Crystal & Symmetry & System & Theory & Mean isomer shift δ with respect to CaSnO3 or SnO2 [mm/s] \\
\hline
SrSn4 & Imma & 119Sn Mössbauer spectrum & DFT-r2SCAN & 2.55 \\
Co1 Sn3 Y1 & Cmmm, #65 & recoil-free γ-ray resonance absorption by tin-119 & DFT-r2SCAN & 1.87 \\